Formula & Symmetry & System & experiment & Functional & Remark & Result \\
\hline
glassy Zr–Mo (75 at.% Zr and 25 at.% Mo) & - & - & - & r2SCAN & a learned potential made the glass & mass per unit volume 7.199 g/cm³; average atomic coordination 12.633; mean bond length 3.134 Å; ΔE$_f$ 0.139 eV atom⁻¹ \\
LaCo$_3$Cr$_4$O$_{12}$ & #204 & - & - & HSE06 & - & calculated minimum direct energy gap 2.31 eV \\
LiMgAl$_7$P$_8$ & #216 & - & - & r2SCANh & - & volume 20 Å³ per atom \\
Bi$_2$HfS$_5$ & #63 & - & - & r2SCAN+rVV10 shifted to the HSE06 gap & - & calculated optical absorption onset relative to E$_g$ 0.12 eV; direct optical absorption onset E$_{onset}$ at 10 μm⁻¹ 2.43 eV; direct optical absorption coefficient α at λ = 589 nm 0.00 per μm; photovoltaic efficiency limit of a 0.5 μm film from direct optical transitions 17.2 % \\
Bi2CrAlO6 & R3 & - & - & HSE06 & - & net magnetic moment μ 0.3 μ_B/atom \\
Zr$_2$Mn$_3$Al & #194 & - & - & r2SCAN & - & calculated VBM–CBM gap 0.0 eV \\
beta-As2Te3 & R-3m & +2.25% biaxial strain in the (0001) plane & unstrained As2Te3 (C2/m): band gap 1.0 eV (298 K) & HSE06+D3 & - & calculated VBM–CBM gap 0.2 eV \\
Ti$_2$Pt$_2$NiCuAl$_2$ & #115 & uniaxially strained by -1% along [001] & - & HSE06 & - & volume 14 Å³ per atom \\
Ga$_5$Si & #189 & - & - & PBEsol & without LO-TO splitting & highest phonon wavenumber at q = 0 (without LO–TO splitting) 183 cm^-1 \\
MnPtZnGa & #119 & - & - & r2SCAN & - & G-modulus 53.8 GPa; elastic modulus 144 GPa; Poisson's ratio (μ) 0.33; crystal density 11.1 g/cm³; incompressibility K 143 GPa; universal elastic anisotropy index 1.6 \\
pseudowollastonite-type BaGeO$_3$ & - & - & BaGeO3 (hexagonal): density 4.73 g/cm³ & r2SCAN & - & crystal density 4.68 g/cm³; energy relative to the most stable decomposition products -32 meV per atom; cohesive energy E$_c$ 5.39 eV atom⁻¹ \\
Mn$_7$Pd$_9$ & #139 & dilute-limit Ga incorporation & - & r2SCAN & it replaces Mn; with a chemical potential of -0.88 eV for the replaced atom & impurity solution energy relative to its pure element -1.50 eV \\